Computed values

W substituting for Mo in Y2Mo2O7 [Fd-3m] (1 in 8) was studied in PBEsol, where its N(E) within ~0.4 eV of EF equals 0.309 states/eV per atom, its DOS spin polarization near EF equals 78.10 %, its net magnetic moment of the simulation cell (spin only) equals 15.99 μB and its highest spin moment of any atom equals 1.367 μB.

amorphous Fe82Nb18 was studied in r²SCAN (remark: a learned potential made the glass), where its harmonic specific heat at 100 K equals 0.228 J g⁻¹ K⁻¹, its harmonic specific heat at 150 K equals 0.302 J g⁻¹ K⁻¹, its harmonic specific heat at 200 K equals 0.339 J g⁻¹ K⁻¹, its harmonic specific heat at 250 K equals 0.358 J g⁻¹ K⁻¹, its harmonic specific heat at 300 K equals 0.370 J g⁻¹ K⁻¹ and its harmonic specific heat at 400 K equals 0.382 J g⁻¹ K⁻¹.

Within HSE06, Sr6Ca2CuCo7O24 [P1] is found to have a calculated Eg (one spin channel) of 1.69 eV.

Within HSE06, tetragonal CuIrAg₄ [I422, #97] (cell parameters taken from Mg₄IrCu) is found to have a calculated band-gap energy of 0.00 eV.

Within r²SCAN, trigonal CaTlIO₆ [P3̄1c, #163] is found to have a heat of formation of -1.19 eV/atom.

La2Rh4Ga3Al [P-4m2] was studied in r²SCAN, where its real relative permittivity (n² − k²) at 633 nm equals 0.65 and its absorptive part ε2 of the complex permittivity for 633 nm light equals 18.

orthorhombic MnRb₂GeS₄ [Fddd, #70] was studied in r²SCAN+rVV10, where its average volume per atom equals 28.4 Å³/atom.

Within r²SCAN, Al on the In site (AlIn) in tetragonal Ga₄InAu₃Ca₂ [P4̄m2, #115] (on 1 of 4 sublattice sites) (remark: doubtful) is found to have a N(E) within ~0.4 eV of EF of 0.362 states/eV per atom.